Computed values

[DFT (r2SCAN)] SiSe2 (P6322): hole mass (harmonic mean over directions) = 0.763 m_e
[DFT (PBEsol)] SrHOBr (P63mc): hole mass (harmonic mean over directions) = 1.242 m_e, shear modulus (Hill average) = 14.82 GPa, Young's modulus (Hill average) = 39.21 GPa, elastic constant C11 = 65.15 GPa, elastic constant C12 = 30.27 GPa
[DFT (PBEsol)] brannerite-type ZnV2O6 (C2/m), (010) biaxial strain, ε = -3%: hole mass (harmonic mean over directions) = 1.166 m_e, energy relative to the unstrained cell = 10.08 meV/atom, mean in-plane stress, positive in tension = -5.231 GPa
[DFT (PBEsol)] Rb2LiInH6 (Fm-3m): hole mass (harmonic mean over directions) = 0.446 m_e, shear modulus (Hill average) = 21.50 GPa, Young's modulus (Hill average) = 51.40 GPa, Poisson's ratio (Hill average) = 0.195, longitudinal speed of sound in a polycrystal = 3.986 km/s
[DFT (r2SCAN)] Mg2PbZnS4 (Pm): hole mass (harmonic mean over directions) = 0.571 m_e, median energy of the optical transitions = 5.839 eV
[rev-vdW-DF2] SnO (I4/m), biaxially strained by +2.4% in the (100) plane, cell otherwise fixed: hole mass (harmonic mean over directions) = 1.125 m_e, energy relative to the unstrained cell = 3.210 meV/atom, mean in-plane stress, positive in tension = 1.153 GPa
[DFT (PBEsol)] CuScTe2 (I-42d): hole mass (harmonic mean over directions) = 1.601 m_e
[PBEsol+SOC] ScInN2 (R3m): hole mass (harmonic mean over directions) = 0.922 m_e